r²SCAN+U gives orthorhombic BiMoO₄ (space group Cmcm) an energy above the convex hull of 42 meV/atom, an electronic density of states at the Fermi level N(EF) of 0.09 per eV per atom, a Sommerfeld constant without mass enhancement of 1.26 mJ/(mol K²), a mass density of 7.47 g/cm^3 and a formation enthalpy with spin-orbit coupling of -1.680 eV/atom. r2SCAN predicts that PbY2IrO8 (space group Cmmm) has an energy above the convex hull of 82 meV/atom, a cohesive energy of 5.47 eV/atom, an electronic density of states at the Fermi level N(EF) of 0.26 per eV per atom, a Sommerfeld constant without mass enhancement of 7.4 mJ/(mol K²), a mass density of 7.08 g/cm^3 and a formation enthalpy with spin-orbit coupling of -2.049 eV/atom. r2SCAN predicts that monoclinic Zr₂Pd₄Al₃ (space group C2/m) has an energy above the convex hull of 97 meV/atom, a cohesive energy of 5.04 eV/atom, an electronic density of states at the Fermi level N(EF) of 0.48 per eV per atom, a Sommerfeld constant without mass enhancement of 10.08 mJ/(mol K²) and a mass density of 7.58 g/cm^3. r2SCAN gives Au2ZrSn (space group P4/mmm) an energy above the convex hull of 92 meV/atom, a cohesive energy of 4.36 eV/atom, an electronic density of states at the Fermi level N(EF) of 0.56 per eV per atom, a Sommerfeld constant without mass enhancement of 5.28 mJ/(mol K²), a mass density of 12.73 g/cm^3 and a formation enthalpy with spin-orbit coupling of -0.421 eV/atom.